Computed values

Within r2SCAN meta-GGA, MgFeGe2 (space group Cmcm) is found to have a plasma energy ħω_p of 3.12 eV, an rms electron group velocity at EF of 4.25 ×10⁵ m/s, a ρλ of 23.6 ×10⁻¹⁶ Ω m², a minimum plasma energy ħω_p of 2.03 eV, a largest principal value of ωp of 3.67 eV and an electrical resistivity times electron mean free path (ρ·λ) for transport along the best axis of 17.5 ×10⁻¹⁶ Ω m². Ca6Mg3Zn (space group P2_1/m) was studied in r2SCAN meta-GGA, where its plasma energy ħω_p equals 2.73 eV, its rms electron group velocity at EF equals 3.40 ×10⁵ m/s, its ρλ equals 24.8 ×10⁻¹⁶ Ω m², its minimum plasma energy ħω_p equals 2.54 eV, its largest principal value of ωp equals 3.01 eV and its electrical resistivity times electron mean free path (ρ·λ) for transport along the best axis equals 21.3 ×10⁻¹⁶ Ω m². Hf4GaC2P (space group P-6m2) was studied in r2SCAN meta-GGA, where its plasma energy ħω_p equals 4.03 eV, its rms electron group velocity at EF equals 5.58 ×10⁵ m/s, its ρλ equals 17.4 ×10⁻¹⁶ Ω m², its minimum plasma energy ħω_p equals 1.56 eV, its largest principal value of ωp equals 4.81 eV and its electrical resistivity times electron mean free path (ρ·λ) for transport along the best axis equals 12.3 ×10⁻¹⁶ Ω m². Y2CuAs2 (space group P6_3/mmc) was studied in r2SCAN meta-GGA, where its plasma energy ħω_p equals 3.25 eV, its rms electron group velocity at EF equals 5.24 ×10⁵ m/s, its ρλ equals 24.9 ×10⁻¹⁶ Ω m², its minimum plasma energy ħω_p equals 2.49 eV, its largest principal value of ωp equals 3.57 eV and its electrical resistivity times electron mean free path (ρ·λ) for transport along the best axis equals 20.6 ×10⁻¹⁶ Ω m². Within r2SCAN+U, Cu3Mn4O12 (space group Immm) is found to have a plasma energy ħω_p of 0.75 eV, an rms electron group velocity at EF of 1.54 ×10⁵ m/s, a ρλ of 148 ×10⁻¹⁶ Ω m², a minimum plasma energy ħω_p of 0.64 eV, a largest principal value of ωp of 0.88 eV and an electrical resistivity times electron mean free path (ρ·λ) for transport along the best axis of 128 ×10⁻¹⁶ Ω m². Within r2SCAN meta-GGA, Zr2NiAl5 (space group Pbam) is found to have a plasma energy ħω_p of 3.58 eV, an rms electron group velocity at EF of 5.00 ×10⁵ m/s, a ρλ of 20.3 ×10⁻¹⁶ Ω m², a minimum plasma energy ħω_p of 3.31 eV, a largest principal value of ωp of 3.98 eV and an electrical resistivity times electron mean free path (ρ·λ) for transport along the best axis of 16.2 ×10⁻¹⁶ Ω m². Within r2SCAN meta-GGA, LaRhGa5 (space group P4/mmm) is found to have a plasma energy ħω_p of 4.96 eV, an rms electron group velocity at EF of 7.71 ×10⁵ m/s, a ρλ of 16.2 ×10⁻¹⁶ Ω m², a minimum plasma energy ħω_p of 4.06 eV, a largest principal value of ωp of 5.35 eV and an electrical resistivity times electron mean free path (ρ·λ) for transport along the best axis of 14.0 ×10⁻¹⁶ Ω m². Within r2SCAN meta-GGA, VWIr2 (space group Cmmm) is found to have a plasma energy ħω_p of 6.75 eV, an rms electron group velocity at EF of 5.86 ×10⁵ m/s, a ρλ of 6.99 ×10⁻¹⁶ Ω m², a minimum plasma energy ħω_p of 6.31 eV, a largest principal value of ωp of 7.05 eV and an electrical resistivity times electron mean free path (ρ·λ) for transport along the best axis of 6.13 ×10⁻¹⁶ Ω m². Sc4TiIn3 (space group I4/mmm) was studied in r2SCAN meta-GGA, where its plasma energy ħω_p equals 1.90 eV, its rms electron group velocity at EF equals 2.41 ×10⁵ m/s, its ρλ equals 36.4 ×10⁻¹⁶ Ω m², its minimum plasma energy ħω_p equals 1.21 eV, its largest principal value of ωp equals 2.17 eV and its electrical resistivity times electron mean free path (ρ·λ) for transport along the best axis equals 29.3 ×10⁻¹⁶ Ω m². Within r2SCAN meta-GGA, Y2Ge9 (space group Pmmn) is found to have a plasma energy ħω_p of 3.98 eV, an rms electron group velocity at EF of 6.55 ×10⁵ m/s, a ρλ of 21.9 ×10⁻¹⁶ Ω m², a minimum plasma energy ħω_p of 1.97 eV, a largest principal value of ωp of 5.20 eV and an electrical resistivity times electron mean free path (ρ·λ) for transport along the best axis of 13.3 ×10⁻¹⁶ Ω m². Within r2SCAN meta-GGA, Sr2PdPt4Ge3 (space group P-4m2) is found to have a plasma energy ħω_p of 4.20 eV, an rms electron group velocity at EF of 5.15 ×10⁵ m/s, a ρλ of 14.8 ×10⁻¹⁶ Ω m², a minimum plasma energy ħω_p of 3.01 eV, a largest principal value of ωp of 4.68 eV and an electrical resistivity times electron mean free path (ρ·λ) for transport along the best axis of 12.1 ×10⁻¹⁶ Ω m². Within r2SCAN meta-GGA, Sc4Ru3Pt (space group R-3m) is found to have a plasma energy ħω_p of 6.15 eV, an rms electron group velocity at EF of 7.14 ×10⁵ m/s, a ρλ of 9.76 ×10⁻¹⁶ Ω m², a minimum plasma energy ħω_p of 6.06 eV, a largest principal value of ωp of 6.19 eV and an electrical resistivity times electron mean free path (ρ·λ) for transport along the best axis of 9.65 ×10⁻¹⁶ Ω m². LuFe2Si2 (space group I4/mmm) was studied in r2SCAN meta-GGA, where its plasma energy ħω_p equals 4.18 eV, its rms electron group velocity at EF equals 5.83 ×10⁵ m/s, its ρλ equals 18.7 ×10⁻¹⁶ Ω m², its minimum plasma energy ħω_p equals 3.62 eV, its largest principal value of ωp equals 5.12 eV and its electrical resistivity times electron mean free path (ρ·λ) for transport along the best axis equals 14.1 ×10⁻¹⁶ Ω m². HfVSi (space group P4/nmm) was studied in r2SCAN meta-GGA, where its plasma energy ħω_p equals 3.82 eV, its rms electron group velocity at EF equals 4.86 ×10⁵ m/s, its ρλ equals 16.9 ×10⁻¹⁶ Ω m², its minimum plasma energy ħω_p equals 2.83 eV, its largest principal value of ωp equals 4.23 eV and its electrical resistivity times electron mean free path (ρ·λ) for transport along the best axis equals 13.9 ×10⁻¹⁶ Ω m². Within r2SCAN meta-GGA, CoNi8Ir2 (space group C2/m) is found to have a plasma energy ħω_p of 4.10 eV, an rms electron group velocity at EF of 2.70 ×10⁵ m/s, a ρλ of 9.76 ×10⁻¹⁶ Ω m², a minimum plasma energy ħω_p of 3.60 eV, a largest principal value of ωp of 4.39 eV and an electrical resistivity times electron mean free path (ρ·λ) for transport along the best axis of 8.00 ×10⁻¹⁶ Ω m². Hf2TiPd4P4 (space group Pm) was studied in r2SCAN meta-GGA, where its plasma energy ħω_p equals 0.87 eV, its rms electron group velocity at EF equals 2.17 ×10⁵ m/s, its ρλ equals 157 ×10⁻¹⁶ Ω m², its minimum plasma energy ħω_p equals 0.63 eV, its largest principal value of ωp equals 0.98 eV and its electrical resistivity times electron mean free path (ρ·λ) for transport along the best axis equals 109 ×10⁻¹⁶ Ω m². Sc3RhPd2 (space group P4/mmm) was studied in r2SCAN meta-GGA, where its plasma energy ħω_p equals 5.74 eV, its rms electron group velocity at EF equals 6.31 ×10⁵ m/s, its ρλ equals 9.92 ×10⁻¹⁶ Ω m², its minimum plasma energy ħω_p equals 5.39 eV, its largest principal value of ωp equals 6.37 eV and its electrical resistivity times electron mean free path (ρ·λ) for transport along the best axis equals 8.60 ×10⁻¹⁶ Ω m². Y3Cu (space group Immm) was studied in r2SCAN meta-GGA, where its plasma energy ħω_p equals 3.05 eV, its rms electron group velocity at EF equals 3.30 ×10⁵ m/s, its ρλ equals 18.8 ×10⁻¹⁶ Ω m², its minimum plasma energy ħω_p equals 2.43 eV, its largest principal value of ωp equals 3.43 eV and its electrical resistivity times electron mean free path (ρ·λ) for transport along the best axis equals 15.9 ×10⁻¹⁶ Ω m². Within r2SCAN meta-GGA, Na2PdPb (space group C2/m) is found to have a plasma energy ħω_p of 2.96 eV, an rms electron group velocity at EF of 4.44 ×10⁵ m/s, a ρλ of 27.5 ×10⁻¹⁶ Ω m², a minimum plasma energy ħω_p of 2.41 eV, a largest principal value of ωp of 3.51 eV and an electrical resistivity times electron mean free path (ρ·λ) for transport along the best axis of 22.0 ×10⁻¹⁶ Ω m². Within r2SCAN meta-GGA, Nb2NiIr5 (space group Amm2) is found to have a plasma energy ħω_p of 3.71 eV, an rms electron group velocity at EF of 3.81 ×10⁵ m/s, a ρλ of 15.8 ×10⁻¹⁶ Ω m², a minimum plasma energy ħω_p of 3.27 eV, a largest principal value of ωp of 4.11 eV and an electrical resistivity times electron mean free path (ρ·λ) for transport along the best axis of 13.2 ×10⁻¹⁶ Ω m². Within r2SCAN meta-GGA, TiTa2Ir3 (space group Cmmm) is found to have a plasma energy ħω_p of 5.57 eV, an rms electron group velocity at EF of 5.28 ×10⁵ m/s, a ρλ of 9.26 ×10⁻¹⁶ Ω m², a minimum plasma energy ħω_p of 4.29 eV, a largest principal value of ωp of 6.15 eV and an electrical resistivity times electron mean free path (ρ·λ) for transport along the best axis of 7.65 ×10⁻¹⁶ Ω m². Within r2SCAN meta-GGA, Mg3Cu8Sn (space group R3m) is found to have a plasma energy ħω_p of 5.15 eV, an rms electron group velocity at EF of 6.37 ×10⁵ m/s, a ρλ of 12.9 ×10⁻¹⁶ Ω m², a minimum plasma energy ħω_p of 4.99 eV, a largest principal value of ωp of 5.45 eV and an electrical resistivity times electron mean free path (ρ·λ) for transport along the best axis of 11.8 ×10⁻¹⁶ Ω m². La2InSi2 (space group Pbam) was studied in r2SCAN meta-GGA, where its plasma energy ħω_p equals 2.55 eV, its rms electron group velocity at EF equals 4.22 ×10⁵ m/s, its ρλ equals 33.4 ×10⁻¹⁶ Ω m², its minimum plasma energy ħω_p equals 1.79 eV, its largest principal value of ωp equals 3.38 eV and its electrical resistivity times electron mean free path (ρ·λ) for transport along the best axis equals 18.4 ×10⁻¹⁶ Ω m². La2AgSn8 (space group P4/mmm) was studied in r2SCAN meta-GGA, where its plasma energy ħω_p equals 4.87 eV, its rms electron group velocity at EF equals 7.18 ×10⁵ m/s, its ρλ equals 16.2 ×10⁻¹⁶ Ω m², its minimum plasma energy ħω_p equals 4.63 eV, its largest principal value of ωp equals 4.98 eV and its electrical resistivity times electron mean free path (ρ·λ) for transport along the best axis equals 16.0 ×10⁻¹⁶ Ω m². Within r2SCAN meta-GGA, TiWNi6 (space group P-6m2) is found to have a plasma energy ħω_p of 3.16 eV, an rms electron group velocity at EF of 3.40 ×10⁵ m/s, a ρλ of 17.9 ×10⁻¹⁶ Ω m², a minimum plasma energy ħω_p of 3.15 eV, a largest principal value of ωp of 3.17 eV and an electrical resistivity times electron mean free path (ρ·λ) for transport along the best axis of 16.7 ×10⁻¹⁶ Ω m². Mg2ZrTi (space group P4mm) was studied in r2SCAN meta-GGA, where its plasma energy ħω_p equals 3.71 eV, its rms electron group velocity at EF equals 4.58 ×10⁵ m/s, its ρλ equals 19.0 ×10⁻¹⁶ Ω m², its minimum plasma energy ħω_p equals 2.81 eV, its largest principal value of ωp equals 4.08 eV and its electrical resistivity times electron mean free path (ρ·λ) for transport along the best axis equals 15.1 ×10⁻¹⁶ Ω m². Within r2SCAN+rVV10, InSbTe2 (space group P2_1/m) is found to have a plasma energy ħω_p of 2.98 eV, an rms electron group velocity at EF of 8.13 ×10⁵ m/s, a ρλ of 51.0 ×10⁻¹⁶ Ω m², a minimum plasma energy ħω_p of 0.85 eV, a largest principal value of ωp of 3.61 eV and an electrical resistivity times electron mean free path (ρ·λ) for transport along the best axis of 34.0 ×10⁻¹⁶ Ω m². Within r2SCAN meta-GGA, ScZrFeSi2 (space group C2/m) is found to have a plasma energy ħω_p of 1.81 eV, an rms electron group velocity at EF of 2.08 ×10⁵ m/s, a ρλ of 33.7 ×10⁻¹⁶ Ω m², a minimum plasma energy ħω_p of 1.61 eV, a largest principal value of ωp of 1.93 eV and an electrical resistivity times electron mean free path (ρ·λ) for transport along the best axis of 29.4 ×10⁻¹⁶ Ω m². Within r2SCAN meta-GGA, PrPtSb (space group P6_3mc) is found to have a plasma energy ħω_p of 2.27 eV, an rms electron group velocity at EF of 4.38 ×10⁵ m/s, a ρλ of 46.9 ×10⁻¹⁶ Ω m², a minimum plasma energy ħω_p of 1.48 eV, a largest principal value of ωp of 2.58 eV and an electrical resistivity times electron mean free path (ρ·λ) for transport along the best axis of 38.6 ×10⁻¹⁶ Ω m². CaAu4Zn2Sn (space group R-3m) was studied in r2SCAN meta-GGA, where its plasma energy ħω_p equals 5.70 eV, its rms electron group velocity at EF equals 8.13 ×10⁵ m/s, its ρλ equals 13.4 ×10⁻¹⁶ Ω m², its minimum plasma energy ħω_p equals 4.01 eV, its largest principal value of ωp equals 6.38 eV and its electrical resistivity times electron mean free path (ρ·λ) for transport along the best axis equals 11.4 ×10⁻¹⁶ Ω m². Within r2SCAN meta-GGA, Sc2NiCuGa4 (space group Amm2) is found to have a plasma energy ħω_p of 3.38 eV, an rms electron group velocity at EF of 5.23 ×10⁵ m/s, a ρλ of 24.0 ×10⁻¹⁶ Ω m², a minimum plasma energy ħω_p of 2.46 eV, a largest principal value of ωp of 3.91 eV and an electrical resistivity times electron mean free path (ρ·λ) for transport along the best axis of 17.7 ×10⁻¹⁶ Ω m². Y3Ni2Al7 (space group R-3m) was studied in r2SCAN meta-GGA, where its plasma energy ħω_p equals 4.14 eV, its rms electron group velocity at EF equals 5.18 ×10⁵ m/s, its ρλ equals 15.5 ×10⁻¹⁶ Ω m², its minimum plasma energy ħω_p equals 3.29 eV, its largest principal value of ωp equals 4.50 eV and its electrical resistivity times electron mean free path (ρ·λ) for transport along the best axis equals 13.0 ×10⁻¹⁶ Ω m².